When CoMoTaTi (Imm2) is calculated with GGA-PBEsol, the unit cell volume (Z = 2) is 117.7 Å³.

We ran r²SCAN on Rh3Ce4 (I-43d) and found that its unit cell volume (28 atoms) is 674.2 Å³ and its volume per atom is 24.08 Å³.

When Al3InPSb3 (R3m) is calculated with optPBE-vdW, the unit cell volume (hexagonal axes) is 708.3 Å³ and the number of atoms in the cell is 24.

When BaVP2O8 (C2/m) is calculated with r²SCAN+U, the unit cell volume is 325.2 Å³ and the number of atoms in the cell is 24.

When BeSiAs2 (Pca21) is calculated with HSE, the unit cell volume is 602.9 Å³ and the number of formula units Z is 8.

When TaNaS3 (C2/c) is calculated with r²SCAN, the unit cell volume (40 atoms) is 910.4 Å³.

We ran r²SCAN on CrLiS2 (R3m) and found that its unit cell volume (hexagonal axes) is 195.6 Å³, its number of atoms in the cell is 12 and its volume per atom is 16.30 Å³.

When GeSb2Se7 (P-1) is calculated with r²SCAN+rVV10, the unit cell volume is 594.8 Å³ and the number of formula units Z is 2.

We ran LDA on InSc2N3 (P-3m1) and found that its unit cell volume is 68.28 Å³ and its number of formula units Z is 1.

When CrAlO3 (C2/c) is calculated with HSE, the unit cell volume (40 atoms) is 400.0 Å³.

We ran r²SCAN on Zn2Pd2CaSr (P-3m1) and found that its unit cell volume is 134.2 Å³ and its number of atoms in the cell is 6.

When GaAgBa (C2/m) is calculated with r²SCAN, the unit cell volume (Z = 4) is 334.1 Å³.

We ran vdW-DF3-opt2 on niobium trialuminide (P63/mmc) and found that its unit cell volume is 128.5 Å³ and its number of formula units Z is 2.

We ran r²SCAN on Hf4NiCa23O32 (Cmmm) and found that its unit cell volume is 1709 Å³ and its number of formula units Z is 2.

We ran r²SCAN on chalcopyrite zinc silicon phosphide (I-42d) and found that its unit cell volume (Z = 4) is 302.7 Å³.

When MoZr5 (C2/m) is calculated with r²SCAN, the unit cell volume (Z = 2) is 260.6 Å³ and the volume per atom is 21.72 Å³.